formula & symmetry & system & theory & remark & result \\
\hline
monoclinic Mg5CdS6 & C2/m, no. 12 & n-type conduction & HSE06 with spin–orbit coupling & - & S at carrier concentration 1e+18 cm⁻³ and T = 300 K -451 μV K⁻¹; S at carrier concentration 1e+19 cm⁻³ and T = 300 K -258 μV K⁻¹; S at carrier concentration 1e+20 cm⁻³ and T = 300 K -96 μV K⁻¹; S at carrier concentration 1e+21 cm⁻³ and T = 300 K -22 μV K⁻¹ \\
tetragonal Ba3TiO5 & I4/mcm, no. 140 & n-type conduction & r2SCAN with spin–orbit coupling & - & S at carrier concentration 1e+18 cm⁻³ and T = 300 K -623 μV K⁻¹; S at carrier concentration 1e+19 cm⁻³ and T = 300 K -426 μV K⁻¹; S at carrier concentration 1e+20 cm⁻³ and T = 300 K -241 μV K⁻¹; S at carrier concentration 1e+21 cm⁻³ and T = 300 K -84 μV K⁻¹ \\
monoclinic SrAl2Si2O8 & C2/c, no. 15 & holes in the valence band & HSE06 with spin–orbit coupling & The holes are so heavy that they may hop rather than move in bands, which the calculation assumes & S at carrier concentration 1e+18 cm⁻³ and T = 300 K 737 μV K⁻¹; S at carrier concentration 1e+19 cm⁻³ and T = 300 K 538 μV K⁻¹; S at carrier concentration 1e+20 cm⁻³ and T = 300 K 339 μV K⁻¹; S at carrier concentration 1e+21 cm⁻³ and T = 300 K 132 μV K⁻¹ \\
Li4Ca3Si2N6 & C2/m & electrons & r2SCAN with spin–orbit coupling & - & S at carrier concentration 1e+18 cm⁻³ and T = 300 K -501 μV K⁻¹; S at carrier concentration 1e+19 cm⁻³ and T = 300 K -305 μV K⁻¹; S at carrier concentration 1e+20 cm⁻³ and T = 300 K -126 μV K⁻¹; S at carrier concentration 1e+21 cm⁻³ and T = 300 K -28 μV K⁻¹ \\
monoclinic YAg2SbS4 & P2/m, no. 10 & holes in the valence band & HSE06 with spin–orbit coupling & - & S at carrier concentration 1e+18 cm⁻³ and T = 300 K 369 μV K⁻¹; S at carrier concentration 1e+19 cm⁻³ and T = 300 K 186 μV K⁻¹; S at carrier concentration 1e+20 cm⁻³ and T = 300 K 104 μV K⁻¹; S at carrier concentration 1e+21 cm⁻³ and T = 300 K 44 μV K⁻¹ \\
La2BiO5 & P21/c & holes & r2SCAN with spin–orbit coupling & The undoped crystal's own electrons and holes change the coefficient by 10 μV/K or more up to 10²⁰ per cm³ at 300 K, up to 10²⁰ at 600 K and up to 10²¹ at 900 K, and the second set's often at heavier doping and lower temperature too. Those values, of which some even have their sign reversed, hang on the gap, and on giving electrons and holes the same relaxation time. r2SCAN usually makes a gap too narrow. HSE06 gives these bands a gap of 0.11 eV & S at carrier concentration 1e+18 cm⁻³ and T = 300 K -6 μV K⁻¹; S at carrier concentration 1e+19 cm⁻³ and T = 300 K 19 μV K⁻¹; S at carrier concentration 1e+20 cm⁻³ and T = 300 K 114 μV K⁻¹; S at carrier concentration 1e+21 cm⁻³ and T = 300 K 38 μV K⁻¹ \\
tetragonal MgBeTe2 & I-42d, no. 122 & holes in the valence band & r2SCAN with spin–orbit coupling & - & S at carrier concentration 1e+18 cm⁻³ and T = 300 K 481 μV K⁻¹; S at carrier concentration 1e+19 cm⁻³ and T = 300 K 290 μV K⁻¹; S at carrier concentration 1e+20 cm⁻³ and T = 300 K 128 μV K⁻¹; S at carrier concentration 1e+21 cm⁻³ and T = 300 K 38 μV K⁻¹ \\
orthorhombic Bi2TiO5 & Cmc2_1, no. 36 & n-type conduction & r2SCAN with spin–orbit coupling & - & S at carrier concentration 1e+18 cm⁻³ and T = 300 K -453 μV K⁻¹; S at carrier concentration 1e+19 cm⁻³ and T = 300 K -260 μV K⁻¹; S at carrier concentration 1e+20 cm⁻³ and T = 300 K -102 μV K⁻¹; S at carrier concentration 1e+21 cm⁻³ and T = 300 K -19 μV K⁻¹ \\
tetragonal ordered Ba0.5Sr0.5HfO3 & I-42m, no. 121 & holes in the valence band & HSE06 with spin–orbit coupling & - & S at carrier concentration 1e+18 cm⁻³ and T = 300 K 744 μV K⁻¹; S at carrier concentration 1e+19 cm⁻³ and T = 300 K 546 μV K⁻¹; S at carrier concentration 1e+20 cm⁻³ and T = 300 K 348 μV K⁻¹; S at carrier concentration 1e+21 cm⁻³ and T = 300 K 157 μV K⁻¹ \\
BeP2 & C2/c & electrons & r2SCAN with spin–orbit coupling & The undoped crystal's own electrons and holes change the coefficient by 10 μV/K or more up to 10¹⁸ per cm³ at 900 K, and the second set's often at heavier doping and lower temperature too. Those values hang on the gap, and on giving electrons and holes the same relaxation time. r2SCAN usually makes a gap too narrow. HSE06 gives these bands a gap of 1.53 eV & S at carrier concentration 1e+18 cm⁻³ and T = 300 K -534 μV K⁻¹; S at carrier concentration 1e+19 cm⁻³ and T = 300 K -337 μV K⁻¹; S at carrier concentration 1e+20 cm⁻³ and T = 300 K -154 μV K⁻¹; S at carrier concentration 1e+21 cm⁻³ and T = 300 K -52 μV K⁻¹ \\
Mg6Ge2Si & Immm & electrons & r2SCAN with spin–orbit coupling & The undoped crystal's own electrons and holes change the coefficient by 10 μV/K or more up to 10¹⁹ per cm³ at 600 K and up to 10¹⁹ at 900 K, and the second set's often at heavier doping and lower temperature too. Those values hang on the gap, and on giving electrons and holes the same relaxation time. r2SCAN usually makes a gap too narrow. HSE06 gives these bands a gap of 0.47 eV & S at carrier concentration 1e+18 cm⁻³ and T = 300 K -424 μV K⁻¹; S at carrier concentration 1e+19 cm⁻³ and T = 300 K -233 μV K⁻¹; S at carrier concentration 1e+20 cm⁻³ and T = 300 K -86 μV K⁻¹; S at carrier concentration 1e+21 cm⁻³ and T = 300 K -31 μV K⁻¹ \\
monoclinic CaAl2SiO6 & Cc, no. 9 & holes in the valence band & r2SCAN with spin–orbit coupling & The holes are so heavy that they may hop rather than move in bands, which the calculation assumes & S at carrier concentration 1e+18 cm⁻³ and T = 300 K 791 μV K⁻¹; S at carrier concentration 1e+19 cm⁻³ and T = 300 K 593 μV K⁻¹; S at carrier concentration 1e+20 cm⁻³ and T = 300 K 395 μV K⁻¹; S at carrier concentration 1e+21 cm⁻³ and T = 300 K 202 μV K⁻¹ \\
triclinic LiYMo2O8 & P-1, no. 2 & n-type conduction & HSE06 with spin–orbit coupling & The electrons are so heavy that they may hop rather than move in bands, which the calculation assumes & S at carrier concentration 1e+18 cm⁻³ and T = 300 K -771 μV K⁻¹; S at carrier concentration 1e+19 cm⁻³ and T = 300 K -573 μV K⁻¹; S at carrier concentration 1e+20 cm⁻³ and T = 300 K -374 μV K⁻¹; S at carrier concentration 1e+21 cm⁻³ and T = 300 K -175 μV K⁻¹ \\
tetragonal AgPdAuF6 & P4_2nm, no. 102 & n-type conduction & HSE06 with spin–orbit coupling & - & S at carrier concentration 1e+18 cm⁻³ and T = 300 K -589 μV K⁻¹; S at carrier concentration 1e+19 cm⁻³ and T = 300 K -393 μV K⁻¹; S at carrier concentration 1e+20 cm⁻³ and T = 300 K -213 μV K⁻¹; S at carrier concentration 1e+21 cm⁻³ and T = 300 K -64 μV K⁻¹ \\
monoclinic LiGaAs2O7 & C2, no. 5 & n-type conduction & r2SCAN with spin–orbit coupling & - & S at carrier concentration 1e+18 cm⁻³ and T = 300 K -373 μV K⁻¹; S at carrier concentration 1e+19 cm⁻³ and T = 300 K -185 μV K⁻¹; S at carrier concentration 1e+20 cm⁻³ and T = 300 K -55 μV K⁻¹ \\
Pt2SeS & P-4m2 & electrons & HSE06 with spin–orbit coupling & - & S at carrier concentration 1e+18 cm⁻³ and T = 300 K -538 μV K⁻¹; S at carrier concentration 1e+19 cm⁻³ and T = 300 K -342 μV K⁻¹; S at carrier concentration 1e+20 cm⁻³ and T = 300 K -158 μV K⁻¹; S at carrier concentration 1e+21 cm⁻³ and T = 300 K -46 μV K⁻¹ \\
orthorhombic Ag5(PO4)F2 & Amm2, no. 38 & holes in the valence band & HSE06 with spin–orbit coupling & - & S at carrier concentration 1e+18 cm⁻³ and T = 300 K 669 μV K⁻¹; S at carrier concentration 1e+19 cm⁻³ and T = 300 K 471 μV K⁻¹; S at carrier concentration 1e+20 cm⁻³ and T = 300 K 273 μV K⁻¹; S at carrier concentration 1e+21 cm⁻³ and T = 300 K 87 μV K⁻¹ \\
trigonal Bi4GeTe6S & P-3m1, no. 164 & holes in the valence band & HSE06 with spin–orbit coupling & - & S at carrier concentration 1e+18 cm⁻³ and T = 300 K 81 μV K⁻¹; S at carrier concentration 1e+19 cm⁻³ and T = 300 K 157 μV K⁻¹; S at carrier concentration 1e+20 cm⁻³ and T = 300 K 95 μV K⁻¹ \\
Ba2GaTaO6 & Fm-3m & electrons & HSE06 with spin–orbit coupling & - & S at carrier concentration 1e+18 cm⁻³ and T = 300 K -620 μV K⁻¹; S at carrier concentration 1e+19 cm⁻³ and T = 300 K -423 μV K⁻¹; S at carrier concentration 1e+20 cm⁻³ and T = 300 K -235 μV K⁻¹; S at carrier concentration 1e+21 cm⁻³ and T = 300 K -103 μV K⁻¹ \\
double perovskite Ba2MgWO6 & Fm-3m & holes & HSE06 with spin–orbit coupling & - & S at carrier concentration 1e+18 cm⁻³ and T = 300 K 753 μV K⁻¹; S at carrier concentration 1e+19 cm⁻³ and T = 300 K 555 μV K⁻¹; S at carrier concentration 1e+20 cm⁻³ and T = 300 K 358 μV K⁻¹; S at carrier concentration 1e+21 cm⁻³ and T = 300 K 171 μV K⁻¹ \\
tetragonal AgGeBO4 & I-4, no. 82 & n-type conduction & r2SCAN with spin–orbit coupling & - & S at carrier concentration 1e+18 cm⁻³ and T = 300 K -378 μV K⁻¹; S at carrier concentration 1e+19 cm⁻³ and T = 300 K -190 μV K⁻¹; S at carrier concentration 1e+20 cm⁻³ and T = 300 K -57 μV K⁻¹ \\
BaO2 & Cmce & electrons & r2SCAN with spin–orbit coupling & - & S at carrier concentration 1e+18 cm⁻³ and T = 300 K -700 μV K⁻¹; S at carrier concentration 1e+19 cm⁻³ and T = 300 K -502 μV K⁻¹; S at carrier concentration 1e+20 cm⁻³ and T = 300 K -309 μV K⁻¹; S at carrier concentration 1e+21 cm⁻³ and T = 300 K -137 μV K⁻¹ \\
hexagonal DyMgIn & P-62m, no. 189 & n-type conduction & r2SCAN with spin–orbit coupling & The undoped crystal's own electrons and holes change the coefficient by 10 μV/K or more up to 10²¹ per cm³ at 300 K, up to 10²¹ at 600 K and up to 10²¹ at 900 K, and the second set's often at heavier doping and lower temperature too. Those values hang on the overlap, and on giving electrons and holes the same relaxation time. r2SCAN can close a real gap. In the DFT code and without spin-orbit coupling, HSE06 gives these bands no gap & S at carrier concentration 1e+18 cm⁻³ and T = 300 K -15 μV K⁻¹; S at carrier concentration 1e+19 cm⁻³ and T = 300 K -15 μV K⁻¹; S at carrier concentration 1e+20 cm⁻³ and T = 300 K -15 μV K⁻¹; S at carrier concentration 1e+21 cm⁻³ and T = 300 K -16 μV K⁻¹ \\
rhombohedral ZnAlAsSe & R3m, no. 160 & n-type conduction & HSE06 with spin–orbit coupling & - & S at carrier concentration 1e+18 cm⁻³ and T = 300 K -248 μV K⁻¹; S at carrier concentration 1e+19 cm⁻³ and T = 300 K -90 μV K⁻¹; S at carrier concentration 1e+20 cm⁻³ and T = 300 K -57 μV K⁻¹ \\